Simulation summary

With DFT-r2SCAN, we obtain for Sn2Au2Ca in P4/nmm, #129 an interband ε2 (3 eV) of 14 and an interband ε2 (5 eV) of 5.7. Calculations on Ga2Au2Ca in I4/mmm, #139 with DFT-r2SCAN yield an interband ε2 (0.5 eV) of 53, an interband ε2 (0.75 eV) of 33, an interband ε2 (1 eV) of 23, an interband ε2 (1.25 eV) of 23, an interband ε2 (1.5 eV) of 21 and an interband ε2 (2 eV) of 14. With DFT-r2SCAN, we obtain for SnPt4Mg3 in I4/mmm, #139 an interband ε2 (0.5 eV) of 76, an interband ε2 (0.75 eV) of 36, an interband ε2 (1 eV) of 23, an interband ε2 (1.25 eV) of 17, an interband ε2 (1.5 eV) of 15 and an interband ε2 (2 eV) of 14. Calculations on Ga8Cu3Lu3 in Immm, #71 with DFT-r2SCAN yield an interband ε2 (3 eV) of 21 and an interband ε2 (5 eV) of 7.9. With DFT-r2SCAN, we obtain for Pt7InP2 in I4/mmm an interband ε2 (0.5 eV) of 27, an interband ε2 (0.75 eV) of 27, an interband ε2 (1 eV) of 41, an interband ε2 (1.25 eV) of 44, an interband ε2 (1.5 eV) of 33 and an interband ε2 (2 eV) of 20. With r²SCAN+rVV10, we obtain for Bi2AuRhBa in P21/m, #11 an interband ε2 (3 eV) of 8.3 and an interband ε2 (5 eV) of 7.5. With DFT-r2SCAN, we obtain for WHf2B6 in P6/mmm, #191 an interband ε2 (0.5 eV) of 62, an interband ε2 (0.75 eV) of 38, an interband ε2 (1 eV) of 27, an interband ε2 (1.25 eV) of 25, an interband ε2 (1.5 eV) of 19 and an interband ε2 (2 eV) of 12. Calculations on YPtCuGa2 in P4/nmm with DFT-r2SCAN yield an interband ε2 (3 eV) of 8.0 and an interband ε2 (5 eV) of 7.9. Calculations on Zn9Pt2Ba in I41/amd, #141 with DFT-r2SCAN yield an interband ε2 (3 eV) of 12 and an interband ε2 (5 eV) of 5.2. Calculations on Rh7Ba3P2 in R-3m, #166 with DFT-r2SCAN yield an interband ε2 (3 eV) of 12 and an interband ε2 (5 eV) of 6.6. Calculations on MgZn4Ge in F-43m with DFT-r2SCAN yield an interband ε2 (3 eV) of 11 and an interband ε2 (5 eV) of 2.0. With DFT-r2SCAN, we obtain for Zn3AuCu4 in Pmma, #51 an interband ε2 (3 eV) of 8.6 and an interband ε2 (5 eV) of 5.3. With DFT-r2SCAN, we obtain for Ti2NbRh in P4/mmm an interband ε2 (0.5 eV) of 82, an interband ε2 (0.75 eV) of 65, an interband ε2 (1 eV) of 61, an interband ε2 (1.25 eV) of 42, an interband ε2 (1.5 eV) of 29 and an interband ε2 (2 eV) of 21. Calculations on Au3PtLa2 in Pmm2, #25 with DFT-r2SCAN yield an interband ε2 (3 eV) of 11 and an interband ε2 (5 eV) of 7.4. With DFT-r2SCAN, we obtain for Rh3Mg in Imm2, #44 an interband ε2 (0.5 eV) of 96, an interband ε2 (0.75 eV) of 86, an interband ε2 (1 eV) of 64, an interband ε2 (1.25 eV) of 48, an interband ε2 (1.5 eV) of 41 and an interband ε2 (2 eV) of 32. Calculations on Sc4Si3 in I-43d, #220 with DFT-r2SCAN yield an interband ε2 (3 eV) of 14 and an interband ε2 (5 eV) of 6.9. Calculations on Bi2Ag2CaSr in P-3m1, #164 with r²SCAN+rVV10 yield an interband ε2 (0.5 eV) of 5.5, an interband ε2 (0.75 eV) of 5.4, an interband ε2 (1 eV) of 6.2, an interband ε2 (1.25 eV) of 6.9, an interband ε2 (1.5 eV) of 7.2 and an interband ε2 (2 eV) of 19. Calculations on LaZn in Cmcm with DFT-r2SCAN yield an interband ε2 (3 eV) of 5.6 and an interband ε2 (5 eV) of 6.0. With DFT-r2SCAN, we obtain for AlMn2C in R3m, #160 an interband ε2 (0.5 eV) of 38, an interband ε2 (0.75 eV) of 33, an interband ε2 (1 eV) of 32, an interband ε2 (1.25 eV) of 24, an interband ε2 (1.5 eV) of 19 and an interband ε2 (2 eV) of 26. With DFT-r2SCAN, we obtain for In3MoHf4 in P4/mmm, #123 an interband ε2 (3 eV) of 20 and an interband ε2 (5 eV) of 9.6. With DFT-r2SCAN, we obtain for HfY2Si2 in P4/mbm, #127 an interband ε2 (0.5 eV) of 31, an interband ε2 (0.75 eV) of 23, an interband ε2 (1 eV) of 21, an interband ε2 (1.25 eV) of 17, an interband ε2 (1.5 eV) of 16 and an interband ε2 (2 eV) of 14. Calculations on CaYIn4O8 in R3m with DFT-r2SCAN yield an interband ε2 (0.5 eV) of 0.00, an interband ε2 (0.75 eV) of 0.00, an interband ε2 (1 eV) of 0.03, an interband ε2 (1.25 eV) of 0.38, an interband ε2 (1.5 eV) of 3.5 and an interband ε2 (2 eV) of 1.1. Calculations on Ru2TaY in Fm-3m, #225 with DFT-r2SCAN yield an interband ε2 (3 eV) of 17 and an interband ε2 (5 eV) of 12. With r²SCAN+rVV10, we obtain for Ba5InI4 in I4/m an interband ε2 (3 eV) of 2.6 and an interband ε2 (5 eV) of 1.6. Calculations on Ag3Al5 in C2/m with DFT-r2SCAN yield an interband ε2 (3 eV) of 12 and an interband ε2 (5 eV) of 2.9. With DFT-r2SCAN, we obtain for Fe2DySi2 in I4/mmm, #139 an interband ε2 (0.5 eV) of 41, an interband ε2 (0.75 eV) of 32, an interband ε2 (1 eV) of 26, an interband ε2 (1.25 eV) of 22, an interband ε2 (1.5 eV) of 20 and an interband ε2 (2 eV) of 15. Calculations on DyCuPb in P63mc with DFT-r2SCAN yield an interband ε2 (3 eV) of 13 and an interband ε2 (5 eV) of 9.7. Calculations on Nb8Hf in C2/m, #12 with DFT-r2SCAN yield an interband ε2 (3 eV) of 18 and an interband ε2 (5 eV) of 17. Calculations on MoHf in Imma, #74 with DFT-r2SCAN yield an interband ε2 (3 eV) of 24 and an interband ε2 (5 eV) of 13. Calculations on CaSr2Ge2N2 in P21/m, #11 with DFT-r2SCAN yield an interband ε2 (0.5 eV) of 2.8, an interband ε2 (0.75 eV) of 1.0, an interband ε2 (1 eV) of 0.11, an interband ε2 (1.25 eV) of 0.98, an interband ε2 (1.5 eV) of 1.9 and an interband ε2 (2 eV) of 2.6. Calculations on Ga2Au9La3 in Immm, #71 with DFT-r2SCAN yield an interband ε2 (0.5 eV) of 85, an interband ε2 (0.75 eV) of 68, an interband ε2 (1 eV) of 49, an interband ε2 (1.25 eV) of 33, an interband ε2 (1.5 eV) of 26 and an interband ε2 (2 eV) of 14. With DFT-r2SCAN, we obtain for GaIn5Mg6 in Cmmm, #65 an interband ε2 (3 eV) of 8.4 and an interband ε2 (5 eV) of 1.3.